Simulation summary

DFT-PBEsol predicts that β′-AuZn has a density of states N(E) averaged over approximately EF ± 0.2 eV of 0.233 states/eV per atom, a mean magnitude of the group velocity on the Fermi surface of 15.22 10⁵ m/s, a direction-averaged Drude plasma frequency of 9.486 eV and a direction-averaged ρλ of 8.159 10⁻¹⁶ Ω m².